Computed values

- BaIrCuGa2 (space group P4/mmm, tetragonal): r2SCAN meta-GGA CIE 1976 lightness 69, color coordinate a* 0.00, CIELAB yellow-blue coordinate b* -4, metric chroma C*_ab 4
- Sr3Al2Si4 (space group C2/m, monoclinic): r2SCAN meta-GGA CIE 1976 lightness 74, color coordinate a* 0.00, CIELAB yellow-blue coordinate b* -1, metric chroma C*_ab 1